compound & symmetry & functional & unit cell volume (28 atoms) [Å³] \\
\hline
PbPr2S4 & I-42d & r2SCAN+rVV10 & 659.4 \\